heazlewoodite (Ni3S2) | r2SCAN | cell volume V (hexagonal axes, 15 atoms): 197.0 Å³
B20 RuGe [No. 198] | revPBE | cell volume: 118.6 Å³ | number of atoms in the cell: 8
cubic CaPdH [No. 198] | r2SCAN | unit-cell volume (Z = 4): 182.4 Å³
hexagonal Hf2V3N5 [No. 187] | r2SCAN | unit cell volume: 98.68 Å³ | number of formula units Z: 1
NaLaCu2I6 [R-3] | r2SCAN | unit cell volume (hexagonal axes): 1162 Å³ | number of atoms in the cell: 30 | volume per atom: 38.74 Å³
B11 TiAu [No. 129] | PET-MAD (a learned potential that was trained on r2SCAN), at its own relaxed structure and not DFT's | volume of the unit cell: 67.64 Å³ | number of formula units Z: 2
monoclinic C12H14B2F8N2 [No. 14] | r2SCAN+rVV10 | unit cell volume (Z = 2): 668.8 Å³
cubic BaZrO3 [No. 221] | SevenNet-l3i5 (machine-learned potential) | conventional cell volume (Z = 1): 77.07 Å³ | volume per atom: 15.41 Å³
orthorhombic BaPbRu2O6 [No. 44] | PBE | volume of the conventional unit cell: 260.6 Å³ | number of atoms in the cell: 20
rhombohedral AlTaCSi [No. 160] | r2SCAN | unit cell volume (hexagonal axes, Z = 3): 157.7 Å³ | volume per atom: 13.14 Å³
C15 TaV2 [Fd-3m] | AM05 | cell volume V (Z = 8): 349.8 Å³ | volume per atom: 14.57 Å³
Heusler NbCo2Al [Fm-3m] | GAM | conventional cell volume: 211.2 Å³ | number of formula units Z: 4